{"formula": "trirutile-type magnesium tantalate (MgTa2O6)", "xc": "r2SCAN, harmonic, at constant volume", "harmonic vibrational heat capacity at 298 K calculated with r2SCAN [J/(mol K)]": 166.5}
{"formula": "Zn2Si2AsP3", "sg": "C2", "xc": "r2SCAN, harmonic, at constant volume", "harmonic vibrational heat capacity at 298 K calculated with r2SCAN [J/(mol K)]": 169.6}